DFT results

Task: estimate the SevenNet-0 (machine-learned potential) result for NaAgSe in Cmme, no. 67 (remark: doubtful: it relaxed to a cell whose proportions differ from the given one's by over 8%).
Answer: shear modulus (VRH average) 4.98 GPa, Hill Young's modulus E$_H$ 13.85 GPa, Poisson's ratio ν$_H$ in the Hill approximation 0.391, longitudinal sound velocity v$_l$ (polycrystalline) 2.606 km s⁻¹, v$_t$ (polycrystal) 1.104 km s⁻¹ and θ$_D$ from elastic constants 121.8 K

Task: estimate the PET-OMat-S (machine-learned potential) result for ordered Zr$_{0.5}$Ti$_{0.5}$As in R$\bar{3}$m, no. 166.
Answer: shear modulus (VRH average) 48.01 GPa, Hill Young's modulus E$_H$ 126.5 GPa, c$_{11}$ 179.0 GPa, c$_{12}$ 70.89 GPa, c$_{13}$ 98.78 GPa and c$_{33}$ 146.8 GPa

Task: estimate the MACE-MPA-0 (machine-learned potential) result for ordered Si$_{0.1}$Ge$_{0.9}$ in I$\bar{4}$m2, no. 119.
Answer: shear modulus (VRH average) 43.28 GPa, Hill Young's modulus E$_H$ 108.9 GPa, c$_{11}$ 140.8 GPa, c$_{12}$ 29.57 GPa, c$_{13}$ 54.87 GPa and c$_{33}$ 116.0 GPa

Task: estimate the PET-OMAD-S (machine-learned potential) result for LaMo2Sn2C in P4/mmm.
Answer: shear modulus (VRH average) 66.99 GPa, Hill Young's modulus E$_H$ 171.8 GPa, c$_{11}$ 269.8 GPa, c$_{12}$ 73.89 GPa, c$_{13}$ 91.88 GPa and c$_{33}$ 157.4 GPa

Q: What does PET-MAD-S 1.6 (machine-learned potential) give for LaAgZnAl$_2$ in I$\bar{4}$m2, no. 119?
A: The shear modulus (VRH average) is 34.38 GPa, the Hill Young's modulus E$_H$ is 89.69 GPa, the c$_{11}$ is 127.2 GPa, the c$_{12}$ is 34.62 GPa, the c$_{13}$ is 64.79 GPa and the c$_{33}$ is 105.0 GPa.

Q: What does MACE-MPA-0 (machine-learned potential) give for Sc$_2$TiAlC in P4/mmm, no. 123?
A: The shear modulus (VRH average) is 82.16 GPa, the Hill Young's modulus E$_H$ is 196.1 GPa, the c$_{11}$ is 199.7 GPa, the c$_{12}$ is 40.38 GPa, the c$_{13}$ is 61.59 GPa and the c$_{33}$ is 242.3 GPa.

Q: What does N12 give for MgZnHfTiN4 in P2/m?
A: The shear modulus (VRH average) is 122.9 GPa, the Hill Young's modulus E$_H$ is 309.1 GPa, the ω$_{max}$(Γ) of the simulation cell is 685.8 1/cm, the Poisson's ratio ν$_H$ in the Hill approximation is 0.258, the longitudinal sound velocity v$_l$ (polycrystalline) is 7.042 km s⁻¹ and the v$_t$ (polycrystal) is 4.022 km s⁻¹.

Task: estimate the PBEsol result for CsGeSeS$_2$ in P1, no. 1.
Answer: shear modulus (VRH average) 5.70 GPa, Hill Young's modulus E$_H$ 14.58 GPa, ω$_{max}$(Γ) of the simulation cell 477.0 1/cm, Poisson's ratio ν$_H$ in the Hill approximation 0.279, longitudinal sound velocity v$_l$ (polycrystalline) 2.216 km s⁻¹ and v$_t$ (polycrystal) 1.228 km s⁻¹

Q: What does PET-MAD-S 1.6 (machine-learned potential) give for BeGePAs in I2$_1$2$_1$2$_1$, no. 24?
A: The shear modulus (VRH average) is 56.52 GPa, the Hill Young's modulus E$_H$ is 135.8 GPa, the ω$_{max}$(Γ) of the simulation cell is 565.3 1/cm, the Poisson's ratio ν$_H$ in the Hill approximation is 0.202, the longitudinal sound velocity v$_l$ (polycrystalline) is 6.029 km s⁻¹ and the v$_t$ (polycrystal) is 3.686 km s⁻¹.

Q: What does PET-OMAD-S+D3(BJ) (machine-learned potential) give for Hf3PtSe8 in P1 (P1 order)?
A: The shear modulus (VRH average) is 25.47 GPa, the Hill Young's modulus E$_H$ is 64.29 GPa, the ω$_{max}$(Γ) of the simulation cell is 238.4 1/cm and the Poisson's ratio ν$_H$ in the Hill approximation is 0.262.

Q: What does PET-MAD-S 1.6 (machine-learned potential) give for GaAlB2P4 in P3m1?
A: The shear modulus (VRH average) is 76.97 GPa, the Hill Young's modulus E$_H$ is 187.1 GPa, the c$_{11}$ is 205.1 GPa, the c$_{12}$ is 51.58 GPa, the c$_{13}$ is 45.76 GPa and the c$_{33}$ is 301.9 GPa.

Q: What does PET-OMat-S (machine-learned potential) give for LaPdInGa$_2$ in Imm2, no. 44?
A: The shear modulus (VRH average) is 26.99 GPa, the Hill Young's modulus E$_H$ is 72.21 GPa, the Poisson's ratio ν$_H$ in the Hill approximation is 0.337, the longitudinal sound velocity v$_l$ (polycrystalline) is 3.829 km s⁻¹, the v$_t$ (polycrystal) is 1.897 km s⁻¹ and the θ$_D$ from elastic constants is 225.8 K.